{"formula": "NpIn2F4", "sg": "No. 2", "xc": "r²SCAN+rVV10", "V/N [Å³/atom]": 24.9}
{"formula": "BaMgGe", "sg": "P4/nmm", "xc": "r2SCAN", "σ_abs/V for a small spherical nanoparticle in water at λ = 400–700 nm [μm²/μm³]": 11, "σ_abs/V for a small spherical nanoparticle in water at λ = 700–1350 nm [μm²/μm³]": 1.7}
{"formula": "Ga3La10Sb3", "sg": "No. 189", "xc": "r2SCAN", "net spin moment μ_S from a spin-orbit calculation [μB per formula unit]": 5.25}
{"formula": "painite (CaAl9ZrO18B)", "xc": "r2SCAN", "root-mean-square displacement of Ca along one axis at 298 K [Å]": 0.111, "root-mean-square displacement of Al along one axis at 298 K [Å]": 0.056, "root-mean-square displacement of Zr along one axis at 298 K [Å]": 0.049, "root-mean-square displacement of B along one axis at 298 K [Å]": 0.061, "root-mean-square displacement of O along one axis at 298 K [Å]": 0.062}
{"formula": "wurtzite CdTe", "case": "cadmium interstitial (Cd_i), under the most favorable growth conditions for the defect", "xc": "r²SCAN+rVV10 with HSE06 band edges", "remark": "further charges may be stable", "E_f(q = +2, E_F = E_VBM) [eV]": -0.31, "E_f(q = +1, E_F = E_VBM) [eV]": 0.46, "E_f(q = 0, E_F = E_VBM) [eV]": 1.62}
{"formula": "SrHfTiIr2", "sg": "I-4m2", "xc": "r2SCAN", "shear modulus μ [GPa]": 26.0, "Young's modulus [GPa]": 72.8, "ν": 0.40, "theoretical density [g/cm³]": 10.8, "modulus of hydrostatic compression [GPa]": 122, "universal anisotropy": 2.5}
{"formula": "P41212 Ti5Si4 (101)/Fm-3m Rb2O (110), coincidence cell 2", "xc": "r²SCAN+rVV10", "remark": "this method failed a lab check: work of separation", "W_sep [J/m²]": 1.45}
{"formula": "Bi2TeS2", "sg": "No. 62", "xc": "HSE06", "calculated E_g^dir [eV]": 1.80}
{"formula": "Sn5PtSe4", "sg": "No. 139", "xc": "r²SCAN+rVV10", "R at λ = 450 nm [%]": 59, "R at λ = 550 nm [%]": 63, "R at λ = 633 nm [%]": 63, "R at λ = 650 nm [%]": 63}
{"formula": "RuSbS", "sg": "No. 14", "xc": "r2SCAN", "root-mean-square displacement of Ru along one axis at 0 K [Å]": 0.030, "root-mean-square displacement of Sb along one axis at 0 K [Å]": 0.032, "root-mean-square displacement of S along one axis at 0 K [Å]": 0.043}
{"formula": "Ir3Zr5Y2", "sg": "No. 36", "xc": "r2SCAN", "ρλ along the worst axis [×10⁻¹⁶ Ω m²]": 47.8}
{"formula": "In5S7", "sg": "C2/m", "xc": "r2SCAN", "remark": "metallic, and in good metals electrons carry most of the heat", "B/G": 1.92, "speed of longitudinal sound waves [km/s]": 3.91, "S-wave velocity V_S [km/s]": 2.17, "mean acoustic wave velocity [km/s]": 2.42, "Debye temperature [K]": 253, "κ_L,min [W/m-K]": 0.57}